Calculated properties

* Mg4CdS5 (P3m1): r²SCAN spontaneous polarisation 54.1 μC/cm², switching barrier upper bound 49.2 meV/atom, polar well depth upper bound 44.1 meV/atom, ideal switching field upper bound 20.5 MV/cm, non-polar reference's energy above the crystal 44.1 meV/atom
* Cu2TiS3 (Cmc21): r²SCAN spontaneous polarisation 63.1 μC/cm², switching barrier upper bound 110 meV/atom, polar well depth upper bound 110 meV/atom, ideal switching field upper bound 34.6 MV/cm, non-polar reference's energy above the crystal 110 meV/atom
* WMoS4 (P-6m2): r2SCAN+rVV10 spontaneous polarisation 0.0 μC/cm²
* triclinic Mn1 O6 Sb1 Zn2 (P1): r2SCAN+U spontaneous polarisation 50.5 μC/cm², switching barrier upper bound 17.5 meV/atom
* GaNb3O9 (Pmc21): r²SCAN spontaneous polarisation 2.6 μC/cm², switching barrier upper bound 9.8 meV/atom, polar well depth upper bound 9.8 meV/atom, non-polar reference's energy above the crystal 9.8 meV/atom
* monoclinic Cs1 F3 Mn1 O3 P1 (P2_1): r2SCAN+U spontaneous polarisation 1.1 μC/cm², switching barrier upper bound 6.6 meV/atom
* δ-Gd2Si2O7 (Pnma): r²SCAN spontaneous polarisation 0.0 μC/cm²